First-principles data

We ran rVV10 on C₆H₁₀N₂O₄ (Ibam, #72) and found that its unit cell volume is 702.6 Å³, its number of atoms in the cell is 88 and its volume per atom is 7.984 Å³. When Sn₂SbTeSe₃ (C2, #5) is calculated with SevenNet-0 (machine-learned potential), the unit cell volume is 872.2 Å³, the number of formula units Z is 4 and the volume per atom is 31.15 Å³. We ran PET-OMAD-S (machine-learned potential) on CrB-type vanadium monoboride (Cmcm, #63) and found that its unit cell volume (8 atoms) is 70.89 Å³. When TaRh (P2₁/m, #11) is calculated with DFT (r2SCAN), the unit cell volume (Z = 2) is 63.19 Å³. When cadmium antimonide (CdSb) (Pbca, #61) is calculated with DFT (r2SCAN), the unit cell volume (16 atoms) is 470.6 Å³ and the volume per atom is 29.41 Å³. When TlPbBr₃ (R-3, #148) is calculated with r²SCAN+rVV10, the unit cell volume (hexagonal axes) is 1130 Å³ and the number of formula units Z is 6. We ran DFT (LDA) on Cs2KMoF6 (Fm-3m) and found that its unit cell volume (Z = 4) is 711.1 Å³. We ran rev-vdW-DF2 on Y₄Ge₂Br₃Cl (Cm, #8) and found that its unit cell volume is 563.8 Å³ and its number of formula units Z is 2. When Cu2MnO4 (Cmmm) is calculated with DFT (r2SCAN), the unit cell volume (14 atoms) is 143.8 Å³. When Y₂NiSiO₆ (P2₁, #4) is calculated with hybrid DFT (HSE06), the unit cell volume is 244.2 Å³ and the number of formula units Z is 2. When Mg₄ScAg (P4/mmm, #123) is calculated with MACE-MPA-0 (machine-learned potential), the unit cell volume is 129.7 Å³, the number of formula units Z is 1 and the volume per atom is 21.62 Å³. When NaHf₂SnB₃ (P-3m1, #164) is calculated with DFT (r2SCAN), the unit cell volume is 209.3 Å³ and the number of atoms in the cell is 14. When HfAg₅ (P4/mmm, #123) is calculated with optB88-vdW, the unit cell volume is 112.5 Å³ and the number of formula units Z is 1. We ran SevenNet-l3i5 (machine-learned potential) on Sr₂CaAlN₃ (P4/mmm, #123) and found that its unit cell volume is 130.4 Å³ and its number of formula units Z is 1. When zirconium monotelluride (ZrTe) (P-6m2, #187) is calculated with revTPSS, the unit cell volume (2 atoms) is 47.19 Å³. We ran DFT (r2SCAN) on SrPtOsO₆ (P312, #149) and found that its unit cell volume (9 atoms) is 126.5 Å³ and its volume per atom is 14.06 Å³. When Heusler ZrRh2Sn (Fm-3m) is calculated with PET-OMat-S (machine-learned potential), the unit cell volume (16 atoms) is 277.8 Å³. We ran DFT-PBEsol on CoFeAs (P4/nmm, #129) and found that its unit cell volume (Z = 2) is 71.97 Å³. We ran vdW-DF-cx on strontium stannate (SrSnO₃) (P4/mbm, #127) and found that its unit cell volume (Z = 2) is 136.3 Å³. When Ti₅TaCo₄ (P4/mmm, #123) is calculated with DFT-PBEsol, the unit cell volume is 135.5 Å³ and the number of atoms in the cell is 10. We ran DFT-PBEsol on Ag₂PdSn (F-43m, #216) and found that its unit cell volume is 274.6 Å³, its number of formula units Z is 4 and its volume per atom is 17.16 Å³. We ran r²SCAN+D3(BJ) on cubic cadmium sulfide (F-43m, #216) and found that its unit cell volume is 200.0 Å³, its number of formula units Z is 4 and its volume per atom is 25.00 Å³. We ran DFT (r2SCAN) on CaBiTi(PO₄)₃ (R3c, #161) and found that its unit cell volume (hexagonal axes, Z = 6) is 1436 Å³. When CoCuAl2 (Fm-3m) is calculated with DFT (LDA), the unit cell volume (16 atoms) is 186.4 Å³. We ran SCAN on KAsSe₂ (Cc, #9) and found that its unit cell volume is 1005 Å³ and its number of atoms in the cell is 32. When niobium oxynitride (NbON) (Pca2₁, #29) is calculated with DFT (r2SCAN), the unit cell volume (Z = 4) is 125.8 Å³. We ran DFT (LDA) on MoBr6 (P-31m) and found that its unit cell volume is 180.7 Å³ and its number of atoms in the cell is 7. We ran DFT-PBE on Y2O2(TeO3) (P-1) and found that its unit cell volume (Z = 2) is 239.8 Å³. We ran r²SCAN+rVV10 on Lu₂C₂Te (C2/m, #12) and found that its unit cell volume (10 atoms) is 181.8 Å³. We ran DFT (r2SCAN) on ordered InSb₀.₂₅P₀.₇₅ (I-42m, #121) and found that its unit cell volume (16 atoms) is 445.9 Å³ and its volume per atom is 27.87 Å³. When HgPbSTe (R3m, #160) is calculated with DFT (r2SCAN), the unit cell volume (hexagonal axes, 12 atoms) is 420.3 Å³ and the volume per atom is 35.03 Å³. When scandium(III) selenide (Sc₂Se₃) (Immm, #71) is calculated with DFT (r2SCAN), the unit cell volume is 245.9 Å³, the number of formula units Z is 2 and the volume per atom is 24.59 Å³.